Crystal; Theory; Result
Pb (111) in contact with HfC (001); r2SCAN+rVV10; "work of separation 1.04 J/m²; work of adhesion (at most twice the metal's surface energy) 0.931 J/m²; contact angle 0 degrees; spacing 2.79 Å"
AlGaN2 (110) [wurtzite (10-10)] grown on cubic C (100); r2SCAN+rVV10; "work of separation 3.51 J/m²; shortest distance across 1.52 Å; interface dipole -1.45 eV"
InGaSb2 (100) [zincblende (110)] grown on LaYO3 (001); r2SCAN+rVV10; "work of separation 1.29 J/m²; shortest distance across 1.92 Å; interface dipole 1.62 eV"